1. C38H28N2O8 (space group P-1): hybrid DFT (HSE06) computed least direct gap 3.49 eV, computed band gap with spin-orbit coupling 3.49 eV
2. Cs2K(CO3)2 (space group No. 12): DFT (r2SCAN) field gradient Vzz (Cs) 9.87 ×10²¹ V/m², field gradient's asymmetry (Cs) 0.01, quadrupole coupling size (Cs) 0.819 MHz, highest NQR line (Cs) 0.175 MHz, field gradient Vzz (K) 1.76 ×10²¹ V/m², field gradient's asymmetry (K) 0.15
3. La3Ga2Sn2 (space group No. 71): DFT (r2SCAN) net moment 0.0 μB/atom
4. monoclinic barium carbonate: r²SCAN shifted to the HSE06 gap onset of direct absorption at 1 per μm 7.22 eV, computed onset above band gap 0.95 eV, onset of direct absorption at 10 per μm 7.87 eV, direct absorption at 589 nm 0.00 per μm, efficiency of an ideal solar cell 0.5 μm thick by direct absorption 0.0 %
5. Zr2Pd4In3 (space group No. 164): DFT (r2SCAN) electrons per atom (filled shells, Zr 4d) 2.9, band centre from the Fermi level (filled shells, Zr 4d) -2.61 eV, electrons per atom (filled shells, Pd 4d) 9.3, band centre from the Fermi level (filled shells, Pd 4d) -3.52 eV, electrons per atom (filled shells, In 5s) 1.1, band centre from the Fermi level (filled shells, In 5s) -6.43 eV
6. V4N (space group No. 221): hybrid DFT (HSE06) density of states within about 0.2 eV of the Fermi level 0.729 states/eV per atom, elastic constant C11 110.6 GPa, elastic constant C12 340.1 GPa, elastic constant C44 -267.6 GPa
7. Co4Al11 (space group P-1): DFT (r2SCAN) (remark: metallic, and in good metals electrons carry most of the heat) bulk over shear modulus 1.99, longitudinal sound speed 7.25 km/s, transverse sound speed 3.98 km/s, mean sound speed 4.43 km/s, Debye temperature 555 K, minimum lattice thermal conductivity 1.5 W/(m K)
8. rock-salt lanthanum nitride, temperature: 600, bands: hse06, doping: 19: Boltzmann transport with scattering in proportion to the density of states (r²SCAN's bands fitted to HSE06's, with spin-orbit coupling) Seebeck coefficient with 10¹⁹ electrons per cm³ at 600 K, with scattering in proportion to the density of states -291 μV/K, Seebeck coefficient with 10¹⁹ holes per cm³ at 600 K, with scattering in proportion to the density of states 378 μV/K
9. Zr4FeRh (space group P4/mcc): DFT (r2SCAN) electrons per atom (filled shells, Zr 4d) 3.0, band centre from the Fermi level (filled shells, Zr 4d) -1.68 eV, electrons per atom (filled shells, Fe 3d) 6.9, band centre from the Fermi level (filled shells, Fe 3d) -1.85 eV, electrons per atom (filled shells, Rh 4d) 8.3, band centre from the Fermi level (filled shells, Rh 4d) -3.13 eV
10. SrBiBS4 (space group No. 12): r²SCAN shifted to the HSE06 gap + SOC refractive index at 589 nm (at 35° from a) 2.58, refractive index at 589 nm (at 23° from c) 2.94, refractive index at 589 nm (along b) 3.36
11. RbLiPbF6 (space group P312): hybrid DFT (HSE06) volume 18 Å³/atom
12. K3GdI6 (space group No. 5): r²SCAN+rVV10 shear modulus 4 GPa, Young's modulus 11 GPa
13. HoWB4 (space group No. 55): DFT (r2SCAN) static permittivity 36
14. Sr2RhZn3Sn4 (space group No. 115): DFT (r2SCAN) computed band gap 0.0 eV
15. Gd3(SeO3)4F (space group No. 186): hybrid DFT (HSE06) computed band gap 5.5 eV
16. NaCa4(BO3)3 (space group No. 40): r²SCAN shifted to the HSE06 gap refractive index at 589 nm (along a) 1.70, refractive index at 589 nm (along b) 1.70, refractive index at 589 nm (along c) 1.74
17. Li2Ba2US5 (space group No. 12): DFT (r2SCAN) mean on site force constant (Li) 50 N/m, mean on site force constant (Ba) 69 N/m, mean on site force constant (U) 201 N/m, mean on site force constant (S) 87 N/m
18. MnGa2TeS3 (space group No. 1): DFT (r2SCAN) elastic constant (C44) 33.7 GPa, elastic constant (C55) 33.5 GPa, elastic constant (C66) 28.5 GPa, elastic constant (C14) 2.6 GPa, elastic constant (C15) -5.6 GPa, elastic constant (C16) 4.9 GPa
19. Rb2PbHg2Te4 (space group C2/m): r²SCAN+rVV10 electrons per atom (filled shells, Rb 4p) 6.0, band centre from the valence band top (filled shells, Rb 4p) -11.37 eV, electrons per atom (filled shells, Pb 6s) 2.0, band centre from the valence band top (filled shells, Pb 6s) -7.31 eV, electrons per atom (filled shells, Pb 6p) 1.8, electrons per atom (filled shells, Hg 5d) 10
20. CaCu2Zn3 (space group No. 191): DFT (r2SCAN) interband ε2 (3 eV) 6.4, interband ε2 (5 eV) 5.7
21. Rh2CuNi3 (space group No. 65): DFT (PBEsol) energy of formation 0.1 eV/atom
22. TeSe (space group P1), I on Se's site, site 1a at 0.5 0.23 0.68, in the growth that favours it most: r²SCAN+rVV10 with HSE06 band edges formation energy with Fermi level in mid gap 1.54 eV
23. Sr4CdHgAs4 (space group No. 8): PET-OMat-S (machine-learned potential) lowest optical phonon at the zone centre (negative if imaginary) 44.75 cm⁻¹
24. Sn7GeO16 (space group Immm), interstitial Ge, in the growth that favours it most: r²SCAN with HSE06 band edges (remark: further charges may be stable) formation energy with Fermi level at valence band top (charge +4) -6.75 eV, formation energy with Fermi level at valence band top (charge 0) 3.88 eV
25. IrSnS (space group No. 14): hybrid DFT (HSE06) computed smallest direct gap 1.491 eV, hole mass (harmonic mean over directions) 0.369 m_e
26. SnPb2SSeTe (space group No. 38): Hartree-Fock (remark: doubtful: it includes the strain energy of another functional's geometry) energy of mixing from Pb3SSeTe and Sn3SSeTe in the I4mm structure 8.276 meV/atom
27. C2H5SbO2 (space group No. 1), at a pressure of 4 GPa: optPBE-vdW volume 10 Å³/atom
28. Pt3Ni2 (space group No. 2), ferromagnetic order: DFT (r2SCAN) lattice constant a 4.651 Å, lattice constant b 4.658 Å, lattice constant c 7.053 Å, density 17.03 g/cm³, mean distance to the nearest neighbour 2.585 Å
29. Rh3Cu (space group No. 139), (100) slab, 5.6 Å thick layer: hybrid DFT (HSE06) (remark: doubtful: it includes the strain energy of another functional's geometry) surface energy 2.2 J/m2
30. bilayer with WSSe on top of MoxW1−xS2 (x = 0.75): r²SCAN+rVV10 with HSE06 band edges (remark: this method failed a lab check: barrier for holes) hole barrier from the lower sheet into the upper -0.882 eV
31. AlxGa1−xAs (x = 0.9375)/Zn0.625Cd0.375S0.5625Se0.4375 interface on a (110) GaAs substrate: HSE06 + SOC (remark: this method failed a lab check: barrier for electrons) electron barrier from the first layer into the second -0.491 eV
32. AgCuIn2Se4 (space group I-42m), at 300 K: r²SCAN+rVV10 frequency below which heat is carried (50%) 28 cm-1, frequency below which heat is carried (90%) 82 cm-1